Compound	Space group	System	Functional	Remark	Vacuum work function [eV]
NpSe3	P21/m, monoclinic	isolated sheet, 1 layer	rVV10	-	5.4
LaPdSn	Pnma	(001) surface, 15.8 Å film	MS-PBEl	-	2.9
ScPtNiSn(110) surface	F-43m, cubic	9.0 Å film	HSE06	-	3.8
AlB2(10-11) surface	P6/mmm, hexagonal	14.2 Å film	r2SCAN	doubtful	4.4
Fe2Al2Ge(001) surface	I4/mmm, tetragonal	-	r2SCAN	-	3.3
YAg2Zn3(0001) surface	P6/mmm, hexagonal	terminated by half a layer of Zn, with YAg2 beneath	r2SCAN	-	3.6
Ba8Pt5(031) surface	Amm2, orthorhombic	Ba-terminated, with Ba and Pt beneath	r2SCAN	-	2.4
YPdSn(001) surface	Pnma, orthorhombic	PdSn-terminated, with Y beneath	r2SCAN	-	4.5
CaSn3(110) surface	Pm-3m, cubic	CaSn-terminated, with 2 Sn beneath	r2SCAN	-	3.2
AgTi3S6	P-31c	(2-1-14) surface, ending in 3 S over AgTi3	r2SCAN	-	5.3
Zr2Au2In(100) surface	P4/mbm, tetragonal	Au-terminated, with Zr beneath	r2SCAN	-	4.4
SrAg4Cd(010) surface	Cmmm, orthorhombic	-	r2SCAN	-	3.0
TiAuGa2(101) surface	P4/mmm, tetragonal	-	r2SCAN	-	4.3
YbAl2Ge2(10-10) surface	P-3m1, trigonal	terminated by half a layer of Yb, with AlGe beneath	r2SCAN	-	2.9
Ti3Ni4P4(001) surface	Pm, monoclinic	P-terminated, with Ni, Ni, P and Ti beneath	r2SCAN	-	5.3
Lu2BiO2(102) surface	I4/mmm, tetragonal	-	r2SCAN	-	3.6
Ti2MoPd(110) surface	Fm-3m, cubic	8.8 Å film	r²SCAN+SOC	-	4.5
ScZr4N5(110) surface	I4/m, tetragonal	20.3 Å film	r2SCAN	-	2.2
In2GaAs2Sb(10-10) surface	P-3m1, trigonal	6.8 Å film	vdW-DF2	-	4.2
Mn5Ge3(10-10) surface	P63/mcm, hexagonal	Ge-terminated, with Mn beneath	r2SCAN	-	4.8
Ti4NbGe3	I4/mcm	(411) surface	r2SCAN	-	3.9
Sc3Au2Cu	P4/mmm	(110) surface, 7.0 Å film	BLYP	-	2.7
NpPd2Ge2(100) surface	I4/mmm, tetragonal	6.2 Å film	mBEEF	-	4.1
Ti6O	Cmmm	(010) surface, 8.1 Å film	r2SCAN	-	3.5